orthorhombic EuYbInS₄ in Pnma by r2SCAN+rVV10 -> hull distance 4 meV/atom, cohesive energy per atom 4.58 eV/atom, electronic density of states at the Fermi level N(EF) 1.19 per eV per atom, bare electronic specific heat coefficient γ 19.60 mJ/(mol K²), density 5.11 g/cm³, formation energy with SOC -1.800 eV/atom
Sr3Ni2Cu4P6 in Immm by r2SCAN -> hull distance 41 meV/atom, cohesive energy per atom 4.08 eV/atom, electronic density of states at the Fermi level N(EF) 0.37 per eV per atom, bare electronic specific heat coefficient γ 13.1 mJ/(mol K²), density 5.42 g/cm³
hexagonal HoMgIn in P6̄2m by r2SCAN -> hull distance 0.0 meV/atom, electronic density of states at the Fermi level N(EF) 0.13 per eV per atom, bare electronic specific heat coefficient γ 0.90 mJ/(mol K²), density 6.75 g/cm³
GaAlS3 in Cc by r2SCAN -> direction-averaged CLTE at 300 K 8.570 ppm/K, macroscopic Grüneisen parameter at 300 K 0.562, heat capacity at constant pressure (300 K) 107.80 J/(mol K), absolute entropy at 298.15 K 127.95 J/(mol K)
tetragonal Mn₂FeNi in I4̄m2 by r2SCAN -> hull distance 88 meV/atom, cohesive energy per atom 4.00 eV/atom, electronic density of states at the Fermi level N(EF) 0.57 per eV per atom, bare electronic specific heat coefficient γ 5.40 mJ/(mol K²), density 7.64 g/cm³
rhombohedral Zr₂Co₃Pt in R3̄m by r2SCAN -> hull distance 83 meV/atom, cohesive energy per atom 5.67 eV/atom, electronic density of states at the Fermi level N(EF) 0.80 per eV per atom, bare electronic specific heat coefficient γ 11.34 mJ/(mol K²), density 10.18 g/cm³, formation energy with SOC -0.464 eV/atom
cubic Bi₁₂ZnO₂₀ in I23 by r2SCAN -> hull distance 58 meV/atom, cohesive energy per atom 3.81 eV/atom, electronic density of states at the Fermi level N(EF) 0.52 per eV per atom, bare electronic specific heat coefficient γ 40.6 mJ/(mol K²), density 9.35 g/cm³, formation energy with SOC -1.061 eV/atom
BaYCuTe2Se in Cmcm by r2SCAN+rVV10 -> phonon entropy Sph(50 K) 40.8 J/(mol K), phonon entropy Sph(100 K) 109.2 J/(mol K), phonon entropy Sph(200 K) 201.0 J/(mol K), phonon entropy Sph(298 K) 258.0 J/(mol K), phonon entropy Sph(600 K) 361.2 J/(mol K), phonon entropy Sph(1000 K) 437.4 J/(mol K)
rhombohedral Au₁₂Zn₆In in R3̄ by r2SCAN -> hull distance 29 meV/atom, cohesive energy per atom 2.92 eV/atom, electronic density of states at the Fermi level N(EF) 0.25 per eV per atom, bare electronic specific heat coefficient γ 11.4 mJ/(mol K²), density 15.04 g/cm³, formation energy with SOC -0.172 eV/atom
triclinic Sr₁₆Ru₁₅O₄₈ in P1̄ by r2SCAN -> hull distance 12 meV/atom, cohesive energy per atom 5.34 eV/atom, electronic density of states at the Fermi level N(EF) 0.18 per eV per atom, bare electronic specific heat coefficient γ 34.0 mJ/(mol K²), density 6.31 g/cm³
ScVO4 in Cmcm by PET-OMAD-S (machine-learned potential) -> wavenumber of the lowest-lying optical phonon at the Brillouin zone centre (negative if imaginary) 128.9 1/cm, direction-averaged CLTE at 300 K 5.966 ppm/K, macroscopic Grüneisen parameter at 300 K 0.598, heat capacity at constant pressure (300 K) 110.70 J/(mol K), absolute entropy at 298.15 K 108.54 J/(mol K) [expt.: ScVO4 (zircon, I41/amd): linear thermal expansion coefficient = 12.95 10⁻⁶/K (along c, 293 to 1473 K, high-temperature XRD)]
orthorhombic Sr₂MnAs₂ in Ibam by r2SCAN+rVV10 -> heat capacity at 50 K and constant volume 48.0 J/(mol K), heat capacity at 100 K and constant volume 91.5 J/(mol K), heat capacity at 200 K and constant volume 114.5 J/(mol K), heat capacity at 298 K and constant volume 120.0 J/(mol K), heat capacity at 600 K and constant volume 123.5 J/(mol K), heat capacity at 1000 K and constant volume 124.5 J/(mol K)
orthorhombic Rh₆Ga₅Sn in Cmmm by r2SCAN -> hull distance 57 meV/atom, cohesive energy per atom 4.81 eV/atom, electronic density of states at the Fermi level N(EF) 0.31 per eV per atom, bare electronic specific heat coefficient γ 8.9 mJ/(mol K²), density 10.62 g/cm³, formation energy with SOC -0.627 eV/atom
rhombohedral Sr₂Mg₃Cd in R3̄m by r2SCAN -> hull distance 15 meV/atom, cohesive energy per atom 1.81 eV/atom, electronic density of states at the Fermi level N(EF) 0.73 per eV per atom, bare electronic specific heat coefficient γ 10.26 mJ/(mol K²), density 3.31 g/cm³
tetragonal V₂CrCo in P4/mmm by PBEsol+DMFT -> γ 15.456 mJ/(mol K²)
monoclinic MnTa₂Se₄ in C2/m by r2SCAN -> hull distance 23 meV/atom, cohesive energy per atom 5.08 eV/atom, electronic density of states at the Fermi level N(EF) 0.28 per eV per atom, bare electronic specific heat coefficient γ 4.62 mJ/(mol K²), density 8.58 g/cm³, formation energy with SOC -0.898 eV/atom
hexagonal Ba₅Ga₅Pb in P6̄m2 by r2SCAN -> hull distance 9 meV/atom, cohesive energy per atom 3.07 eV/atom, electronic density of states at the Fermi level N(EF) 0.35 per eV per atom, bare electronic specific heat coefficient γ 9.0 mJ/(mol K²), density 5.98 g/cm³, formation energy with SOC -0.604 eV/atom
monoclinic B₄TeO₈ in C2/c by r2SCAN -> heat capacity at 50 K and constant volume 14 J/(mol K), heat capacity at 100 K and constant volume 44 J/(mol K), heat capacity at 200 K and constant volume 110 J/(mol K), heat capacity at 298 K and constant volume 168 J/(mol K), heat capacity at 600 K and constant volume 261 J/(mol K), heat capacity at 1000 K and constant volume 298 J/(mol K)
Rb3LiV2F9 in C2/m by r2SCAN+U -> hull distance 12 meV/atom, electronic density of states at the Fermi level N(EF) 0.18 per eV per atom, bare electronic specific heat coefficient γ 6.1 mJ/(mol K²), density 4.25 g/cm³
tetragonal IrZn₂ in I4/mmm by r2SCAN -> hull distance 68 meV/atom, cohesive energy per atom 3.58 eV/atom, electronic density of states at the Fermi level N(EF) 0.23 per eV per atom, bare electronic specific heat coefficient γ 1.62 mJ/(mol K²), density 13.15 g/cm³, formation energy with SOC -0.210 eV/atom
half-Heusler GdNiBi by r2SCAN -> phonon entropy Sph(50 K) 16.2 J/(mol K), phonon entropy Sph(100 K) 48.3 J/(mol K), phonon entropy Sph(200 K) 93.9 J/(mol K), phonon entropy Sph(298 K) 122.4 J/(mol K), phonon entropy Sph(600 K) 174.0 J/(mol K), phonon entropy Sph(1000 K) 212.1 J/(mol K)
orthorhombic Au₃Zn in Cmce by r2SCAN -> hull distance 0.0 meV/atom, cohesive energy per atom 3.08 eV/atom, electronic density of states at the Fermi level N(EF) 0.19 per eV per atom, bare electronic specific heat coefficient γ 1.80 mJ/(mol K²), density 16.39 g/cm³, formation energy with SOC -0.158 eV/atom
rhombohedral Pt₃AgB in R3̄m by r2SCAN -> hull distance 18 meV/atom, cohesive energy per atom 5.46 eV/atom, electronic density of states at the Fermi level N(EF) 0.40 per eV per atom, bare electronic specific heat coefficient γ 4.70 mJ/(mol K²), density 16.11 g/cm³, formation energy with SOC -0.211 eV/atom
monoclinic Na₂HfSnTe₄ in P2/m by r2SCAN+rVV10 -> hull distance 19 meV/atom, cohesive energy per atom 3.67 eV/atom, electronic density of states at the Fermi level N(EF) 0.04 per eV per atom, bare electronic specific heat coefficient γ 0.72 mJ/(mol K²), density 5.91 g/cm³, formation energy with SOC -0.861 eV/atom